DFT results

r2SCAN run on SnPb3C2Ge2 (space group Pmm2), +1.6% biaxial strain in the (001) plane, other dimensions held finished: mean distance to the closest neighbouring atom = 2.447 Å, min. Sn–1NN distance = 2.298 Å, longest Sn–neighbour distance in the first coordination sphere = 2.298 Å